Simulation summary

Compound, Symmetry, Case, Theory, Remark, Result
TbNiSO₇H₃, "Pnma, #62", -, r2SCAN+U, -, bulk over shear modulus 1.93; longitudinal sound speed 5.50 km/s; transverse sound speed 3.04 km/s; mean sound speed 3.39 km/s; Debye temperature 468 K; minimum lattice thermal conductivity 1.4 W/(m K)
K2Cu3(SeO3)4, P-1, -, r2SCAN, -, shear modulus 17.2 GPa; Young's modulus 42.8 GPa; Poisson ratio 0.25; density 4.18 g/cm³; hydrostatic bulk modulus 23.0 GPa; universal anisotropy index 3.0
Au₅PtPd₆, "Immm, #71", -, r2SCAN, -, mean interband ε2 from 800 to 2500 nm 42
AlNS2Cl4, Pnma, -, r2SCAN+rVV10, -, quadrupole coupling size (N) 0.159 MHz; highest NQR line (N) 0.142 MHz
CrScCu₂O₄, "P3̄m1, #164", -, r2SCAN+U, -, site moments (Cr) 2.53 μB
Sr2Pd6AuGe, C2/m, -, r2SCAN, -, mean interband ε2 from 800 to 2500 nm 22
CsC9, C2/m, -, r2SCAN, -, net moment 0.00 μB/atom
Pd₈As, "Cmmm, #65", -, r2SCAN, -, density 11.06 g/cm³; energy above competing phases 10 meV/atom; cohesive energy 4.14 eV/atom; states at Fermi level 0.82 per eV per atom
Ru₂Ta₃, "R3̄m, #166", -, MACE-MPA-0 (machine-learned potential), -, elastic constant C11 217.3 GPa; elastic constant C12 147.3 GPa; elastic constant C13 184.2 GPa; elastic constant C33 303.0 GPa; elastic constant C44 3.95 GPa
"non-crystalline SiC:H (31 at.% Si, 51 at.% C and 18 at.% H, ρ = 2.512 g/cm³)", -, -, r2SCAN+rVV10, a learned potential made the glass, harmonic heat capacity (100 K) 0.156 J/(g K); harmonic heat capacity (150 K) 0.325 J/(g K); harmonic heat capacity (200 K) 0.495 J/(g K); harmonic heat capacity (250 K) 0.653 J/(g K); harmonic heat capacity (300 K) 0.792 J/(g K); harmonic heat capacity (400 K) 1.01 J/(g K)
Mg₃ScY₂, "P4/mmm, #123", -, r2SCAN, -, elastic constant (C11) 61.2 GPa; elastic constant (C12) 38.3 GPa; elastic constant (C13) 39.3 GPa; elastic constant (C33) 63.6 GPa; elastic constant (C44) 47.9 GPa; elastic constant (C66) 49.7 GPa
P6₃/mmc Hf(101̄0)/P2/c MgWO₄(010) interface, -, -, r2SCAN+rVV10, -, shortest distance across 2.07 Å; interface dipole 0.319 eV
SrBeGe2O6, C2/c, -, r2SCAN, -, electron mass (at 8° from c) 0.38 m_e; electron mass (along b) 0.53 m_e; electron mass (at 8° from the normal to the bc plane) 0.55 m_e
Sn4S2SeTe, R3m, -, PBEsol, -, volume 26.0 Å³/atom
CdSbP, C2, at 600 K, r2SCAN+rVV10, -, frequency below which heat is carried in 100 nm grains (50%) 36 cm-1; frequency below which heat is carried in 100 nm grains (90%) 82 cm-1
Ti₃Y₄GeO₁₄, "R3̄m, #166", "Zr_{Y} defect, 3a site (0, 0, 0), most favorable growth conditions for the defect", r2SCAN with HSE06 band edges, further charges may be stable, formation energy with Fermi level at valence band top (charge +1) -2.37 eV
InHF₄, "C2/c, #15", -, HSE06, -, theoretical band gap 6.65 eV
InPtNb, "F4̄3m, #216", -, PET-OMat-S (machine-learned potential), -, shear modulus (Hill average) 57.66 GPa; Young's modulus (Hill average) 152.8 GPa; elastic constant C11 210.0 GPa; elastic constant C12 113.8 GPa; elastic constant C44 65.08 GPa; Poisson's ratio (Hill average) 0.325
BiGd₃O₇, "Cmcm, #63", -, r2SCAN, -, field gradient Vzz (Bi) 31.7 ×10²¹ V/m²; field gradient's asymmetry (Bi) 0.35; quadrupole coupling size (Bi) 323 MHz; highest NQR line (Bi) 53.4 MHz
RbMnAtO6, P312, -, HSE06, -, theoretical band gap 2.58 eV
InAuLa₂, "Fm3̄m, #225", -, r2SCAN, "metallic, and in good metals electrons carry most of the heat", bulk over shear modulus 4.12; longitudinal sound speed 3.01 km/s; transverse sound speed 1.29 km/s; mean sound speed 1.46 km/s; Debye temperature 141 K; minimum lattice thermal conductivity 0.33 W/(m K)
PdVAs, "P6̄2m, #189", -, LDA, -, bulk modulus 171 GPa
InSiTe₃, "P3̄1m, #162", -, r2SCAN+rVV10, -, "rms displacement at 298 K (In, c) 0.169 Å; rms displacement at 298 K (In, perpendicular to c) 0.118 Å; rms displacement at 298 K (Si, c) 0.140 Å; rms displacement at 298 K (Si, perpendicular to c) 0.100 Å; rms displacement at 298 K (Te, c) 0.140 Å; rms displacement at 298 K (Te, perpendicular to c) 0.111 Å"
MnAg₂SiS₄, "I4̄2m, #121", -, r2SCAN, -, bulk modulus 64 GPa
FeMn, "P3̄m1, #164", -, r2SCAN, -, interband ε2 (0.5 eV) 109; interband ε2 (0.75 eV) 59; interband ε2 (1 eV) 41; interband ε2 (1.25 eV) 31; interband ε2 (1.5 eV) 23; interband ε2 (2 eV) 21
GaAu₂MgBa, "I4̄m2, #119", -, r2SCAN+D3(BJ)-ATM+SOC, -, volume 23.4 Å³/atom
NbSiSb, P4/nmm, -, r2SCAN, -, states at Fermi level with spin-orbit coupling 0.15 per eV per atom
Zn₂Cu₃La, "Cmmm, #65", -, r2SCAN, "metallic, and in good metals electrons carry most of the heat", bulk over shear modulus 2.50; longitudinal sound speed 4.38 km/s; transverse sound speed 2.24 km/s; mean sound speed 2.51 km/s; Debye temperature 293 K; minimum lattice thermal conductivity 0.76 W/(m K)
CuScAs₂, "P4/nmm, #129", -, r2SCAN, -, "electrons per atom (filled shells, As 4p) 3.8; band centre from the Fermi level (filled shells, As 4p) -3.60 eV"
amorphous B60H34Si6 at 1.976 g/cm³, -, -, r2SCAN+rVV10, a learned potential made the glass, harmonic heat capacity (100 K) 0.203 J/(g K); harmonic heat capacity (150 K) 0.415 J/(g K); harmonic heat capacity (200 K) 0.669 J/(g K); harmonic heat capacity (250 K) 0.932 J/(g K); harmonic heat capacity (300 K) 1.18 J/(g K); harmonic heat capacity (400 K) 1.57 J/(g K)
CuNiY₂, "Amm2, #38", -, r2SCAN, -, colour CIELAB (L*) 80; colour CIELAB (a*) -2; colour CIELAB (b*) 5; colour CIELAB (C*) 5
CrAg₃O₄F, "P4̄3m, #215", -, HSE06, -, electronic permittivity 4.57; refractive index 2.14; birefringence 0.000; reflectance below the gap 0.132; electronic polarisability 16.5 Å³ per formula unit